Calculated properties

Crystal  Symmetry  Functional  Result
BaAg₅S₄  No. 2  r²SCAN+rVV10  resistivity times mean free path along worst axis 257 ×10⁻¹⁶ Ω m²; spin polarisation of current -37 %
CaAu2GaGe  P4/nmm  r²SCAN  resistivity times mean free path along worst axis 15.3 ×10⁻¹⁶ Ω m²
MgAgGa₂  No. 123  r²SCAN  resistivity times mean free path along worst axis 9.64 ×10⁻¹⁶ Ω m²
NbCo₂Pd  No. 123  r²SCAN  resistivity times mean free path along worst axis 21.3 ×10⁻¹⁶ Ω m²; spin polarisation of current -31 %
Cr₃FeP₄  No. 6  r²SCAN  resistivity times mean free path along worst axis 49.5 ×10⁻¹⁶ Ω m²; spin polarisation of current 7 %
LaAuAs  No. 194  r²SCAN  resistivity times mean free path along worst axis 284 ×10⁻¹⁶ Ω m²
Sr₂Mn₂CuAs₂O₂  No. 119  r²SCAN  resistivity times mean free path along worst axis 601 ×10⁻¹⁶ Ω m²; spin polarisation of current -12 %
SmCo2Al8  Pbam  r²SCAN  resistivity times mean free path along worst axis 58.3 ×10⁻¹⁶ Ω m²